Simulation summary

| crystal | symmetry | case | theory | remark | result |
|---|---|---|---|---|---|
| AcCrAsO6 | C2 | - | hybrid DFT (HSE06) | - | theoretical band gap 2.80 eV |
| strontium lanthanum silver telluride Sr2LaAgTe4 | P2/m, No. 10 | - | r2SCAN+rVV10 | - | energy above hull 107 meV/atom; cohesive energy 4.19 eV/atom; density 5.64 g/cm³; formation energy with spin-orbit coupling -1.522 eV/atom |
| CsSbTeO6 | Imma | temperature: 300, bands: hse06, carriers: electrons, doping: 19 | strained cells' levels (r2SCAN, without spin-orbit coupling) | - | electrons' deformation potential 11.4 eV |
| kurgantaite (SrCaB5O9Cl·H2O) | - | - | DFT (r2SCAN) | signs depend on the cell's orientation | electrons' part of the Pockels coefficient (r42) 0.21 pm/V; electrons' part of the Pockels coefficient (r12) 0.17 pm/V; electrons' part of the Pockels coefficient (r62) 0.25 pm/V; electrons' part of the Pockels coefficient (r51) 0.37 pm/V; electrons' part of the Pockels coefficient (r32) 0.07 pm/V; electrons' part of the Pockels coefficient (r13) 0.36 pm/V |